DFT results

Mn<sub>2</sub>Ni<sub>2</sub>GeSb (#122) | r2SCAN | magnetic moment per formula unit: 7.43 μB